DFT results

1. Ga2Pd2MgSc (P-3m1): DFT (r2SCAN) colour CIELAB (L*) 75, colour CIELAB (a*) 13, colour CIELAB (b*) 5, colour CIELAB (C*) 14
2. amorphous La0.8Si0.2O0.97N0.42 on monolayer MoS2: dielectric-dependent PBE0 (remark: a learned potential made the glass; this method failed its lab check) computed insulator gap 3.723 eV
3. WNbFe (Imma): HISS lowest optical phonon at the zone centre (negative if imaginary) 90.01 cm⁻¹
4. alpha-Tb2S3, chromium replacing terbium (Cr_Tb), site 4c at 0.19 0.25 0.5, in the growth that favours it most: r2SCAN with HSE06 band edges formation energy with Fermi level at valence band top (charge +2) 0.92 eV
5. B2AsP (P-4m2): r2SCAN, Reuss's bound at 300 K Reuss bulk modulus at 300 K by r2SCAN 150.3 GPa
6. Ag2S (P212121), holes: r2SCAN + spin-orbit coupling (remark: The undoped crystal's own electrons and holes change the coefficient by 10 μV/K or more up to 10²⁰ per cm³ at 300 K, up to 10²⁰ at 600 K and up to 10²⁰ at 900 K, and the second set's often at heavier doping and lower temperature too. Those values, of which some even have their sign reversed, hang on the overlap, and on giving electrons and holes the same relaxation time. r2SCAN can close a real gap. HSE06 gives these bands a gap of 0.11 eV) highest power factor over relaxation time (300 K) 6.1 ×10¹⁰ W/(m K² s), highest power factor over relaxation time (600 K) 19 ×10¹⁰ W/(m K² s), highest power factor over relaxation time (900 K) 30 ×10¹⁰ W/(m K² s)
7. NiCuPbF6 (P-31c): r2SCAN+U energy above hull 36 meV/atom, density 5.75 g/cm³, formation energy with spin-orbit coupling -2.172 eV/atom
8. AlFe47Ge16 (I4/mmm): DFT (r2SCAN) largest atomic moment 2.75 μB, magnetisation 1.81 T, size of the spin polarisation at Fermi level 1 %, lead of parallel spins over the best other order 69 meV per magnetic atom
9. Pt2YSrAs2 (P63/mmc): DFT (r2SCAN) field gradient Vzz (As) -11.1 ×10²¹ V/m², field gradient's asymmetry (As) 0.00, quadrupole coupling size (As) 83.8 MHz, highest NQR line (As) 41.9 MHz
10. Tc4LaGe2 (Cmmm): DFT (r2SCAN) interband ε2 (0.5 eV) 45, interband ε2 (0.75 eV) 34, interband ε2 (1 eV) 22, interband ε2 (1.25 eV) 15, interband ε2 (1.5 eV) 18, interband ε2 (2 eV) 20
11. SnSrSi3O9 (P-6c2), nitrogen replacing oxygen (N_O), site 6k at 0.42 0.29 0.25, in the growth that favours it most: r2SCAN with HSE06 band edges (remark: further charges may be stable) formation energy with Fermi level in mid gap 3.16 eV
12. Cu2GeTe3 (Imm2): DFT-PBEsol energy of formation -0.05 eV/atom; vs experiment: Cu2GeTe3 (phase not stated): formation enthalpy = -92 kJ/mol, or -0.159 eV/atom (298 K, EMF)
13. Cr2F5 (C2/c), at 300 K: r2SCAN+U median free path (heat carriers) 5.1 nm, median speed (heat carriers) 2.7 km/s, median lifetime (heat carriers) 2.2 ps
14. In3PdNa3O8 (R-3m): DFT (r2SCAN) energy of formation -1.63 eV/atom
15. Mg6RhCu5 (Cmmm): DFT (r2SCAN) field gradient Vzz (Rh) 1.33 ×10²¹ V/m², field gradient's asymmetry (Rh) 0.37
16. AgCoF6 (P-1), at 300 K: r2SCAN+U+rVV10 frequency below which heat is carried (50%) 54 cm-1, frequency below which heat is carried (90%) 156 cm-1
17. Fe4Pd4Ni (I4/mmm), (001) surface, 5.4 Å film: HISS (remark: doubtful: the run may have ended in a false, metastable or unconverged electronic or spin state) work function 4.12 eV
18. Ga7Ti (Fm-3m), +1% biaxial strain in the (001) plane: DFT-PBEsol volume 16.7 Å³/atom
19. In2B3N4As (Imm2), +1.5% biaxial strain in the (001) plane: r2SCAN+D3(BJ) lattice constant a 2.738 Å, lattice constant b 2.974 Å, lattice constant c 28.72 Å, density 5.581 g/cm³, mean distance to the nearest neighbour 1.763 Å, shortest distance from In to its first shell of neighbours 2.083 Å
20. AlAgGeS4 (I-4), mobile holes (h⁺): HSE06 + spin-orbit coupling Seebeck coefficient at 300 K (doping 1e+18 per cm³) 663 μV/K, Seebeck coefficient at 300 K (doping 1e+19 per cm³) 465 μV/K, Seebeck coefficient at 300 K (doping 1e+20 per cm³) 274 μV/K, Seebeck coefficient at 300 K (doping 1e+21 per cm³) 116 μV/K
21. CdNaAs (Pnma): DFT (r2SCAN) energy of formation -0.51 eV/atom
22. Ba5H4S2 (R-3m): r2SCAN+rVV10 states at the Fermi level 0.36 per eV per atom
23. CaMn2O4 (Pnma): r2SCAN+U mean Bader basin volume (Ca) 10.7 Å³, mean Bader basin volume (Mn) 8.0 Å³, mean Bader basin volume (O) 12.0 Å³
24. CuNi3Co4 (I4/mmm): DFT (r2SCAN) density 9.15 g/cm³, energy above competing phases 70 meV/atom, cohesive energy 4.55 eV/atom, states at Fermi level 0.86 per eV per atom